In2Sc3P3N2 in C2/m | PET-OMAD-S (machine-learned potential) | cell volume 333.9 Å³ | number of formula units Z 2